Simulation summary

r2SCAN, harmonic gives La2SnTe (space group P4/mmm, no. 123) a r2SCAN-calculated lowest optical vibrational frequency at Γ (minus sign for imaginary modes) of 59 cm⁻¹, a r2SCAN maximum zone-center phonon frequency without the nonanalytic correction of 139 cm⁻¹, a r2SCAN frequency of the softest cell-doubling mode (imaginary shown as negative) of 38 cm⁻¹, a frequency of the most unstable phonon mode from r2SCAN (negative, or 0 if all modes are stable) of 0 cm⁻¹, an ω_max (r2SCAN) of 142 cm⁻¹ and a r2SCAN phonon frequency averaged over all modes of 101 cm⁻¹.

r2SCAN, harmonic gives Ba2Sb2O7 (space group Imma, no. 74) a r2SCAN-calculated lowest optical vibrational frequency at Γ (minus sign for imaginary modes) of 42 cm⁻¹, a r2SCAN maximum zone-center phonon frequency without the nonanalytic correction of 735 cm⁻¹, a r2SCAN frequency of the softest cell-doubling mode (imaginary shown as negative) of 46 cm⁻¹, a frequency of the most unstable phonon mode from r2SCAN (negative, or 0 if all modes are stable) of 0 cm⁻¹, an ω_max (r2SCAN) of 755 cm⁻¹ and a r2SCAN phonon frequency averaged over all modes of 324 cm⁻¹.